DFT results

56SiO2-39MgO-5TiO2 glass (mol%)
functional: r²SCAN with HSE06's shift
remark: a learned potential made the glass
real part of the refractive index at 633 nm: 1.619

Si57C28N15 glass (mass density 2.334 g cm⁻³)
functional: r²SCAN with HSE06's shift
remark: a learned potential made the glass; this method failed a lab check: refractive index
real part of the refractive index at 633 nm: 3.002

Si31C31H38 glass (mass density 1.929 g cm⁻³)
functional: r²SCAN with HSE06's shift
remark: a learned potential made the glass; this method failed a lab check: refractive index
real part of the refractive index at 633 nm: 2.174

94SiO2-6TiO2 glass (mol%)
functional: r²SCAN with HSE06's shift
remark: a learned potential made the glass
real part of the refractive index at 633 nm: 1.494